Simulation summary

BiCu2O4 (I41/a) by DFT-PBEsol => volume of the conventional unit cell (Z = 4) 321.7 Å³